crystal, space group, case, method, remark, result
InNi5V, "P4/mmm, tetragonal", -, r2SCAN meta-GGA, -, computed band gap 0.00 eV
"Pnma CoB(110) on Fm-3m TaN(100), fit 2", -, -, r2SCAN+rVV10, -, work of separation 3.62 J/m²; shortest distance across 1.55 Å; contact potential 2.12 eV
Zn5La6Si, "Cmmm, orthorhombic", -, r2SCAN meta-GGA, -, states at the Fermi level per eV per atom of its element (La 5d) 1.14; states at the Fermi level per eV per atom of its element (La 4f) 0.13; states at the Fermi level per eV per atom of its element (Zn 3d) 0.014; states at the Fermi level per eV per atom of its element (Si 3p) 0.46
ZnP2S6, C2/c, Dy on Zn's site, r2SCAN with HSE06 band edges, -, unpaired electrons outside 4f shells (charge +1) 0.00; unpaired electrons outside 4f shells (charge 0) 1; unpaired electrons outside 4f shells (charge -1) 0.00
TaWRu4Pt2, C2/m, -, HSE06 hybrid DFT, -, volume 14.4 Å³ per atom
alpha-quartz SiO2, P3221, S on O's site next to a vacancy of Si, PBE0, -, binding energy (positive if they attract) (S_O(0) + v_Si(0) → S_O–v_Si(0)) 6.76 eV
ordered CuGaSe0.5S1.5, "C2, monoclinic", "(11-1) surface, CuGaSeS-terminated, with GaS2 beneath, from the bulk band edges", r2SCAN meta-GGA, -, surface ionization energy 5.27 eV
Cr12BP3, P1, -, r2SCAN meta-GGA, -, field gradient Vzz (B) -0.43 ×10²¹ V/m²; field gradient's asymmetry (B) 0.28; quadrupole coupling size (B) 0.419 MHz; highest NQR line (B) 0.212 MHz
PtBi6Te2, P-3m1, -, r2SCAN+D4, -, bulk modulus 32 GPa
Pb6S3SeTe2, "Cm, monoclinic", -, r2SCANh, -, computed smallest direct gap 1.429 eV
Pr3Sb5O12, "I-43m, cubic", -, r2SCAN meta-GGA, -, distance to the next valence band 0.00 eV
PtTe, "R-3m, rhombohedral", -, r2SCAN+D4, -, net magnetic moment 0.00 μB per atom
PbAgSm, "P63mc, hexagonal", -, DFT (PBEsol), -, density of states within about 0.4 eV of the Fermi level 3.014 states/eV per atom; spin polarisation near the Fermi level 82.64 %; largest spin moment on one atom 5.629 μB
ScGe3, Pm-3m, -, r2SCAN meta-GGA, -, volume 18.1 Å³ per atom
NpCs2F8, "I4/mmm, tetragonal", -, r2SCAN meta-GGA, -, magnetisation 0.042 T
monoclinic ZrO2, P21/c, +6.75% shear strain between [100] and [010], DFT (PBEsol), -, energy relative to the unstrained cell 21.61 meV/atom; shear stress 8.701 GPa
CoSrNaH6, "F-43m, cubic", -, r2SCAN meta-GGA, -, elastic constant (C11) 81.9 GPa; elastic constant (C12) 22.7 GPa; elastic constant (C44) 26.3 GPa
LiKS, "P4/nmm, tetragonal", -, r2SCAN meta-GGA, -, field gradient Vzz (K) 0.54 ×10²¹ V/m²; field gradient's asymmetry (K) 0.00; quadrupole coupling size (K) 0.783 MHz; highest NQR line (K) 0.392 MHz; field gradient Vzz (Li) 0.073 ×10²¹ V/m²; field gradient's asymmetry (Li) 0.00
BPSe4, "I-4, tetragonal", conduction electrons, r2SCAN with spin–orbit coupling, -, Seebeck coefficient at 300 K (doping 1e+18 per cm³) -506 μV/K; Seebeck coefficient at 300 K (doping 1e+19 per cm³) -309 μV/K; Seebeck coefficient at 300 K (doping 1e+20 per cm³) -130 μV/K; Seebeck coefficient at 300 K (doping 1e+21 per cm³) -28 μV/K
amorphous Te0.56Ge0.22Sb0.22, -, -, r2SCAN meta-GGA, a learned potential made the glass, static dielectric constant 41.949
SrLaZn2, P4/mmm, -, r2SCAN meta-GGA, -, quadrupole coupling size (La) 25.4 MHz; highest NQR line (La) 5.43 MHz; field gradient Vzz (Zn) -0.02 ×10²¹ V/m²
Mn2TiS6, -, "neutral vacant S site (next to 3 Mn) in a sheet, 27-atom cell", r2SCAN meta-GGA, doubtful, work function 5.87 eV
Cd3Pt, "Pmmm, orthorhombic", -, r2SCAN-L, -, computed band gap 0.00 eV
ordered Ba1.5Ca0.5GeO4, "P-3m1, trigonal", -, r2SCAN meta-GGA, -, energy above hull 0.0 meV/atom; cohesive energy 5.51 eV/atom; density 5.34 g/cm³